Calculated properties

Crystal  Symmetry  System  Functional  Remark  Result
tetragonal Mn2Au (110)/rhombohedral AlF3 (0001) interface  -  -  r²SCAN+rVV10  -  d_min (film–substrate) 2.00 Å; interface dipole potential -2.32 eV
Mg(N3)2·6H2O  Fmmm  -  r²SCAN+rVV10 shifted to the HSE06 gap  -  long-wavelength index of refraction 1.62; optical dielectric constant 2.62; refractive index at 589 nm 1.65; birefringence in the long-wavelength limit 0.373; birefringence at 589 nm 0.410; Abbe no. 31
ScHfTi2CoPd11  Amm2  double counting: fixed, bands: pbesol, kelvin: 600  PBEsol+DMFT at 600 K with a fixed double counting  -  smaller of the magnetic-ion shares of the valence and conduction band edge states in DMFT, taken as 0 when no gap exists or a wide band sets it 0.00 %
UAs  R-3m, No. 166  -  r2SCAN  -  real part ε_1 of the complex permittivity for 633 nm light 6.4; ε_2 at 633 nm 8.8
MgCdTe2  P-4m2, No. 115  -  HSE06  -  theoretical band gap E_g 2.3 eV
BaGa3Al  I4mm  -  r2SCAN  -  lowest optical-branch frequency at the BZ center (negative for an imaginary mode) 65.21 cm-1
Mn2Cu3Sb4  P63/mmc  -  r2SCAN  -  average volume per atom 19 Å³/atom
TiCoAs  Pnma  (001) surface, ending in Co over As  r2SCAN  -  electron work function 4.3 eV
Pd2CuZn  P4/mmm, No. 123  -  r2SCAN  -  ε_2 at 0.5 eV excluding the intraband (Drude) term 32; ε_2 at 0.75 eV excluding the intraband (Drude) term 28; ε_2 at 1 eV excluding the intraband (Drude) term 35; ε_2 at 1.25 eV excluding the intraband (Drude) term 32; ε_2 at 1.5 eV excluding the intraband (Drude) term 28; ε_2 at 2 eV excluding the intraband (Drude) term 17
Pb2Bi2Te5  P-3m1, No. 164  -  r²SCAN+rVV10  without LO-TO splitting  highest optical phonon frequency at Γ 139 cm-1
Rb2KAu3Bi2  R-3m  Sn substituting for Bi, 1 in 8  PET-OMat-S (machine-learned potential)  -  energy of substitution 0.2 eV
Pd3SbTe  Pmc21  -  r2SCAN  -  unscreened Drude plasma frequency ħω_p 3.62 eV; smallest principal Drude plasma energy ħω_p 2.58 eV; first (lowest) plasmon energy 15.24 eV; negative of the ratio of the real to the imaginary part of the permittivity at 633 nm 0.22; α_s (opaque sample) 39 %; visible light transmission (VLT) through a 10 nm film 28 %